Simulation summary

Within DFT (PBEsol), Ca1 Cu2 Pb2 Sc1 (space group P-3m1) is found to have a lowest optical phonon at the zone centre (negative if imaginary) of 59.26 cm⁻¹.
Within HSE06 hybrid DFT, Al1 Cu1 Ir1 Pd1 (space group F-43m) (+1% uniaxial deformation along [110]) is found to have a lowest optical phonon at the zone centre (negative if imaginary) of 155.3 cm⁻¹.
Within DFT (PBEsol), Al1 Cs1 H6 Na1 Rb1 (space group F-43m) (+1% biaxial strain parallel to (001)) is found to have a lowest optical phonon at the zone centre (negative if imaginary) of 82.94 cm⁻¹, a mean electronic relative permittivity of 3.696, a long-wavelength refractive index (mean over directions) of 1.923 and a birefringence (extraordinary less ordinary index) of -0.006.
Within MACE-MPA-0 (machine-learned potential), Cu1 Pd2 Sn4 (space group R-3m) ((10-10)-plane biaxial strain: +1.6%, cell clamped out of plane) is found to have a lowest optical phonon at the zone centre (negative if imaginary) of 43.55 cm⁻¹.